Simulation summary

PET-OMat-S (machine-learned potential) predicts that the Sc-Au-Ga compound Sc₂AuGa₃ (P3m1) (remark: without LO-TO splitting) has an ω_max(Γ) of 240 cm-1.
r²SCAN predicts that Ag2Nb2(P2O7)3 (P63/m) has a mean Bader basin volume V_Bader of Ag of 19.4 Å³, a mean Bader basin volume V_Bader of Nb of 8.9 Å³, a mean Bader basin volume V_Bader of P of 2.9 Å³ and a mean Bader basin volume V_Bader of O of 16.5 Å³.
r²SCAN predicts that the zirconium copper germanide ZrCuGe (P4/nmm) has a shear elastic modulus of 83.6 GPa, a Young's modulus E of 210 GPa, a Poisson ratio of 0.26, a mass per unit volume of 7.73 g/cm³, an inverse volume compressibility of 144 GPa and a universal anisotropy index (5G_V/GR + KV/KR − 6) of 0.19.
r²SCAN gives the lanthanum magnesium tin nitride La₂MgSnN (P4/mmm) a reflectance trough wavelength of 500 nm and a minimum reflectance of the dip of 42 %.
r²SCAN gives the potassium nickel germanide KNi₃Ge₂ (P6₃/mmc) a bulk modulus B of 67 GPa.
r2SCAN + spin-orbit coupling predicts that hole transport in lanthanum silver sulfide La₅AgS₈ (I-4) has a thermoelectric power at 600 K and a carrier density of 1e+18 cm⁻³ of 682 μV/K, a thermoelectric power at 600 K and a carrier density of 1e+19 cm⁻³ of 484 μV/K, a thermoelectric power at 600 K and a carrier density of 1e+20 cm⁻³ of 286 μV/K and a thermoelectric power at 600 K and a carrier density of 1e+21 cm⁻³ of 92 μV/K.
BEEF-vdW predicts that Pb_Sn in La-Cu-Sn compound La₈CuSn₂ (P-1) (1/6 substitution) has a N(E) within ~0.4 eV of EF of 1.272 states/eV per atom.
HSE06 gives Ce_Ca in CaAlO(BO₃) (Ccc2) (remark: further charges may be stable) a double donor level (+2/+1) above Ev of 1.60 eV, a double donor level (+2/+1) below Ec of 4.98 eV, a donor level (+1/0) above Ev of 6.25 eV and a donor level (+1/0) below Ec of 0.33 eV.
HSE06 gives the (001) surface of YScO3 (Pnma) (8.1 Å film) a surface ionization potential (IP) of 6.8 eV.
r2SCAN + spin-orbit coupling gives the copper scandium hafnium sulfide CuScHfS₄ (Imma) (remark: The undoped crystal's own electrons and holes change the coefficient by 10 μV/K or more up to 10¹⁸ per cm³ at 300 K, up to 10¹⁹ at 600 K and up to 10²⁰ at 900 K, and the second set's often at heavier doping and lower temperature too. Those values, of which some even have their sign reversed, hang on the gap, and on giving electrons and holes the same relaxation time. r2SCAN usually makes a gap too narrow. HSE06 gives these bands a gap of 0.89 eV) an undoped a-axis Seebeck coefficient at 300 K of -26 μV/K, an undoped a-axis Seebeck coefficient at 600 K of -17 μV/K, an undoped a-axis Seebeck coefficient at 900 K of -21 μV/K, an intrinsic Seebeck coefficient along the b axis at 300 K of -241 μV/K, an intrinsic Seebeck coefficient along the b axis at 600 K of -95 μV/K and an intrinsic Seebeck coefficient along the b axis at 900 K of -59 μV/K.
r²SCAN gives the La-Ni-Al compound La₃Ni₂Al₃ (Cmcm) a DOS at the Fermi level of 0.84 per eV per atom.
r²SCAN predicts that the europium copper selenide Eu₃Cu₂Se₄ (C2/m) (remark: the magnetic order is undecided) has a net magnetic moment μ of 2.3 Bohr magnetons per atom.
PBEsol gives the scandium cobalt gallium germanide Sc₃CoGa₃Ge₂ (P-62m) a volume of 16 Å³/atom.
r²SCAN gives the Hf-Ni-Ir-Sn compound HfNiIrSn (F-43m) a partial DOS of Hf 5d states at EF per eV and Hf atom of 0.55, a partial DOS of Ni 3d states at EF per eV and Ni atom of 0.96, a partial DOS of Ir 5d states at EF per eV and Ir atom of 0.46, a partial DOS of Sn 5s states at EF per eV and Sn atom of 0.038 and a partial DOS of Sn 5p states at EF per eV and Sn atom of 0.33.
HSE06 + spin-orbit coupling predicts that the GaN–In₀.₁₈₇₅Al₀.₁₈₇₅Ga₀.₆₂₅N heterointerface, (0001) orientation, at the in-plane lattice constant of GaN (remark: this method failed a lab check: barrier for holes) has a valence band offset ΔEv (positive if lower in In₀.₁₈₇₅Al₀.₁₈₇₅Ga₀.₆₂₅N) of -0.0488 eV.
HSE06 predicts that wurtzite copper iodide has a net magnetic moment μ of 0.0 Bohr magnetons per atom.
r²SCAN predicts that CaLaIr (Pnma) has a density of states at the Fermi level with spin-orbit coupling of 0.38 per eV per atom and a cohesive energy with SOC of 4.63 eV atom⁻¹.
PET-OMat-S (machine-learned potential) predicts that the zirconium chromium nitride Zr₄CrN₅ (R-3m) (uniaxial strain ε = +2.4% along [0001]) has a volume of 12 Å³/atom.
r2SCAN+U gives SrMn₃(PO₄)₃ (Imma) a specific isochoric heat capacity cv at T = 298 K of 0.600 J/g·K.
MACE-MPA-0 (machine-learned potential) gives the Sc-Pt-Zn compound ScPt₂Zn (I4/mmm) (ε = -2.25% along [100], all other strain components zero) a wavenumber of the lowest-lying optical phonon at the Brillouin zone centre (negative if imaginary) of 95.67 cm-1.
PET-MAD-S 1.6 (machine-learned potential) predicts that Cd₃Hg₂S₃Se₂ (C2) has a Hill shear modulus of 13.97 GPa, a Young's modulus (Voigt–Reuss–Hill average) of 38.53 GPa, a Poisson's ratio (Voigt–Reuss–Hill average) of 0.379, an aggregate compressional wave velocity VP of 3.427 km/s, a transverse wave speed cT in a polycrystalline solid of 1.514 km/s and a Debye temperature from elastic constants of 169.5 K.
r²SCAN gives the gadolinium scandium oxide Gd₃ScO (Pm-3m) an EFG Vzz (Gd) of -13.9 ×10²¹ V/m², a ηQ(Gd) of 0.59, an absolute value of the nuclear quadrupole coupling constant of gadolinium of 427 MHz, a max. NQR freq. (Gd) of 226 MHz, an EFG Vzz (Sc) of 0.03 ×10²¹ V/m² and an EFG Vzz (O) of 0.39 ×10²¹ V/m².
r2SCAN + spin-orbit coupling gives Ag2CdGeS4 (Pna21) a S (undoped, 900 K) of -629 μV/K.
r²SCAN predicts that SrMg3Al8 (P3m1) has a DOS at the Fermi level of 0.41 per eV per atom.
HSE06 + spin-orbit coupling gives n-type carriers in Sr₄Al₆O₁₂Se (I-43m) a thermoelectric power at 300 K and a carrier density of 1e+18 cm⁻³ of -380 μV/K, a thermoelectric power at 300 K and a carrier density of 1e+19 cm⁻³ of -191 μV/K and a thermoelectric power at 300 K and a carrier density of 1e+20 cm⁻³ of -58 μV/K.
OFR2 predicts that the Ta-Pt-Sn compound TaPt₆Sn (P4/mmm) (ε_biax = -4.5% in the (001) plane, all other strains zero) has a N(E) within ~0.2 eV of EF of 0.545 states/eV per atom, an E(ε) − E(0) of 130.6 meV per atom and an avg. in-plane stress (+ = tension) of -33.03 GPa.
r2SCAN+rVV10 predicts that monolayer GaSe on Ga(010) has an unrelaxed work of separation W_sep of 0.292 J/m², an equilibrium interlayer distance deq of 3.228 angstrom and a contact work function of 4.755 eV.
G0W0 with the Bethe-Salpeter equation (from r2SCAN) predicts that the calcium tin oxide Ca₃Sn₂O₇ (Cmc2₁) has a calculated optical gap E_opt from G_0W_0 plus the Bethe-Salpeter equation of 4.67 eV, a lowest zero-momentum exciton energy EX (G0W0/BSE) of 4.73 eV and a calculated binding energy of the exciton associated with the optical gap of 0.40 eV.
r2SCAN+U+rVV10 gives the lithium iron chloride LiFe₂Cl₆ (C2) a mean Bader basin volume V_Bader of Li of 3.7 Å³, a mean Bader basin volume V_Bader of Fe of 12.4 Å³ and a mean Bader basin volume V_Bader of Cl of 30.7 Å³.
r2SCAN+rVV10 gives the Cu(100) [Fm-3m]/Ca₂Sn(100) [Pnma] interface, lattice match 4 a shortest interatomic distance across the interface of 2.57 angstrom and a dipole-induced potential shift at the interface of 2.45 eV.
HISS gives WC-type ZrSe (P-6m2) (remark: without LO-TO splitting) an ω_max(Γ) of 250 cm-1.
r2SCAN+U gives the rubidium chromium molybdenum fluoride RbCrMoF₆ (C2/c) an AFM–PM transition temperature TN of 19 K, a mean-field transition temperature TMF of 61 K, an asymptotic Curie temperature of 41 K, a spin-wave bandwidth of 17 meV, a largest spin-wave velocity of 1.4 km/s and a smallest spin wave velocity of 0.10 km/s.